Simulation summary

We ran r2SCAN on Y6BiP3S2 in C2/m and found that its mean Y Bader volume is 15.6 Å^3, its mean Bi Bader volume is 38.9 Å^3, its mean P Bader volume is 31.1 Å^3 and its mean S Bader volume is 29.8 Å^3.
When K3Nb2S11 in C2/c is calculated with r2SCAN+SOC, the bandgap (r2SCAN, SOC included) is 1.67 eV.
We ran r2SCAN on La2Pt3Si5 in Ibam and found that its unscreened free-carrier plasma energy ħω_p is 3.00 eV, its lowest principal unscreened plasma frequency is 2.01 eV, its lowest bulk plasmon energy is 16.03 eV, its α_s (opaque sample) is 47 %, its light transmittance τ_v of a 10 nm layer is 26 % and its spectral width of the hyperbolic regime is 0.00 eV.
When a lithium-on-magnesium substitution in magnesium gallate (MgGa2O4) in P4122 is calculated with r2SCAN with HSE06 band edges, the emission FWHM at 300 K for electron capture in charge state 0 is 0.70 eV.
We ran r2SCAN on Sn3Ti2 in Cmce and found that its bulk modulus K is 95 GPa.
When O5PbSn3 (111) in P21 is calculated with r2SCAN, the surface energy per unit area is 0.07 J m⁻².
We ran r2SCAN+rVV10 on Cl5NaRb2Zn in Cmc21 and found that its heat of formation is -1.97 eV/atom.
We ran r2SCAN+rVV10 shifted to the HSE06 gap on Rb2SSeSiTe in C2/m and found that its static refractive index n(0) is 2.01, its optical permittivity ε_opt is 4.04, its 589 nm refractive index is 2.10, its long-wavelength birefringence is 0.201, its refractive-index anisotropy at 589 nm is 0.256 and its Abbe number is 16.
We ran r2SCAN on recoil-free γ-ray resonance absorption by tin-119 in Ba3In4Sn4 in Immm and found that its average Mössbauer isomer shift (IS) referenced to CaSnO3 or SnO2 is 2.28 mm/s.
When C14 HfFe2 in P63/mmc is calculated with r2SCAN, the crystallographic density D_x is 11.06 g/cm³, the E_hull (compound itself excluded from the hull) is 12 meV/atom, the E_coh is 5.47 eV/atom and the total density of states (TDOS) at E_F is 0.52 per eV per atom.
When GdCr2Si2 in I4/mmm is calculated with r2SCAN, the d(log moment)/d(log volume) is 0.52 and the B is 98.3 GPa.
We ran r2SCAN on Mg2N2Zn in I4/mmm (calculated at 600 K) and found that its frequency at which the normalised accumulated lattice thermal conductivity reaches 50% is 108 cm-1 and its frequency at which the normalised accumulated lattice thermal conductivity reaches 90% is 340 cm-1.
When Cr5Ga (100) in Cmmm is calculated with r2SCAN, the WF is 4.65 eV.
We ran r2SCAN on N2PaRb in R-3m and found that its heat of formation is -1.36 eV/atom.
When O9Ti3Y2 in Pnma is calculated with HSE06, the heat of formation is -3.39 eV/atom.
We ran r2SCAN+rVV10 on Sc4GeTe4 in C2/m (remark: without scattering by electrons) and found that its lattice contribution to the thermal conductivity along a at 300 K (Boltzmann transport, r2SCAN functional) is 4.41 W/m-K, its b-axis lattice thermal conductivity at 300 K from the Boltzmann transport equation with r2SCAN is 6.99 W/m-K, its κ_L along c at 300 K (r2SCAN-BTE) is 4.42 W/m-K, its isotropic average of the lattice thermal conductivity tensor at 300 K without isotopic disorder (phonon Boltzmann equation, r2SCAN meta-GGA) is 5.42 W/m-K and its maximum directional lattice thermal conductivity at 300 K from the Boltzmann transport equation with r2SCAN is 6.99 W/m-K.